r2SCAN meta-GGA predicts that TaNbVRh [P4mm] has a mean Bader atomic volume of tantalum of 16.2 Å³, a mean Bader atomic volume of niobium of 15.7 Å³, a mean Bader atomic volume of vanadium of 12.0 Å³ and a mean Bader atomic volume of rhodium of 18.8 Å³. r2SCAN meta-GGA gives Cu2Ag2Au3 [Cmmm] a cell volume per atom of 16.0 Å3/atom. PET-MAD-S 1.6 (machine-learned potential) predicts that Sr4PBiO [I4mm] has a cell volume per atom of 29.4 Å3/atom. r2SCAN meta-GGA predicts that Sr3Cu4Zn2 [C2/m] has a formation energy of -0.12 eV atom⁻¹. r2SCAN+rVV10 predicts that NiP [P6_3/mmc] has a formation energy of -0.44 eV atom⁻¹. r2SCAN+SOC predicts that hole transport in ZnGe2F6 [C2/c] has a thermopower at 300 K for a doping level of 1e+18 cm⁻³ of 586 μV/K, a thermopower at 300 K for a doping level of 1e+19 cm⁻³ of 389 μV/K, a thermopower at 300 K for a doping level of 1e+20 cm⁻³ of 200 μV/K and a thermopower at 300 K for a doping level of 1e+21 cm⁻³ of 55 μV/K. r2SCAN meta-GGA predicts that MgCo6As2P2 [Amm2] has a phosphorus 3p occupation number per atom of 3.8 and an occupied P 3p band centre relative to EF of -5.63 eV. r2SCAN+rVV10 gives Cd2ZnTe3 [Cc] a modulus of rigidity of 16.7 GPa, an elastic modulus (E) of 44.6 GPa, a Poisson ratio of 0.34, a density of 5.77 g cm⁻³, a bulk modulus of 45.6 GPa and an elastic anisotropy (universal index) of 0.88. r2SCAN+rVV10 shifted to the HSE06 gap gives BaAgNbS4 [P2_1/m] a direct absorption onset at α = 1 μm⁻¹ of 2.79 eV, a computed absorption onset relative to the band gap of 0.16 eV, a direct absorption onset at α = 10 μm⁻¹ of 2.93 eV, a direct-transition absorption coefficient α(589 nm) of 0.00 per μm and a photovoltaic efficiency limit of a 0.5 μm film from direct optical transitions of 6.8 %. r2SCAN meta-GGA predicts that ZrIrIn2 [Cmcm] has a magnitude of the In quadrupole coupling constant of 191 MHz and a maximum indium nuclear quadrupole resonance (NQR) frequency of 31.8 MHz. r2SCAN+rVV10 predicts that InTi3Se6 [R-3] has an interband imaginary permittivity ε″ at 0.5 eV of 7.8, an interband imaginary permittivity ε″ at 0.75 eV of 9.9, an interband imaginary permittivity ε″ at 1 eV of 11, an interband imaginary permittivity ε″ at 1.25 eV of 12, an interband imaginary permittivity ε″ at 1.5 eV of 13 and an interband imaginary permittivity ε″ at 2 eV of 6.0. r2SCAN meta-GGA gives the (110) face of ScFe2 [Fd-3m] (terminated by a half layer of Fe over ScFe) a WF of 3.77 eV. r2SCAN meta-GGA predicts that TaPdPtNi [P4/nmm] (SL with (m, n) = (1, 1)) has a 589 nm reflectivity of 55.35 %, a n at 589 nm of 5.135, a 589 nm extinction coefficient of 2.891, a n at 193 nm of 1.344 and a 193 nm extinction coefficient of 2.219. r2SCAN meta-GGA gives ordered Ba0.5Ca0.5SnO3 [R32] a conduction-band effective mass of 0.33 m_0. B3LYP predicts that Mg2Hg2S3Se [R3m] has a computed minimum direct band gap of 1.483 eV. r2SCAN meta-GGA predicts that Hf2PdZn3 [P6/mmm] has a 400–700 nm absorption cross section per volume of a sphere in water in the small-particle limit of 18 μm²/μm³ and a 700–1350 nm absorption cross section per volume of a sphere in water in the small-particle limit of 5.9 μm²/μm³. r2SCAN+U shifted to the HSE06 gap gives KSrMnO4 [P2_12_12_1] a RI at 589 nm (along a) of 1.97, a refractive index n along [010] at λ = 589 nm of 1.94 and a RI at 589 nm (along c) of 1.96. r2SCAN meta-GGA gives Ag2Au9Al4 [P-3m1] a cell volume per atom of 17.7 Å3/atom. r2SCAN meta-GGA predicts that Ba2Au3Zn4In [P-4m2] has a DOS at the Fermi level (SOC included) of 0.48 per eV per atom. r2SCAN meta-GGA gives Ba3Ir3In [Cmcm] an electronic density of states at the Fermi level N(EF) of 0.53 per eV per atom. r2SCAN meta-GGA gives La3Pt4Zn4 [Immm] a maximum phonon frequency of 198 cm^-1, a phonon band center of 106 cm^-1, a Debye temperature from the first moment of the phonon density of states of 204 K, a widest phononic band gap of 0 cm^-1, a zero-point vibrational energy of 19.8 meV per atom and a specific heat cv at 298 K of 0.183 J g⁻¹ K⁻¹. r2SCAN+rVV10 predicts that RbSeH [P2_1/m] has a shortest H–Se distance of 1.47 Å and a shortest Rb–Se distance of 3.50 Å. r2SCAN+rVV10 gives a random alloy of Pt0.762Hf0.238Se2 [P-3m1] an average first-neighbour Pt–Se interatomic distance of 2.52 Å and an average first-neighbour Hf–Se interatomic distance of 2.67 Å. r2SCAN+rVV10 gives Cs2SnI6 double perovskite a Cs root mean square displacement (1D RMSD) at 0 K of 0.056 Å, a Sn root mean square displacement (1D RMSD) at 0 K of 0.041 Å and an I root mean square displacement (1D RMSD) at 0 K of 0.052 Å.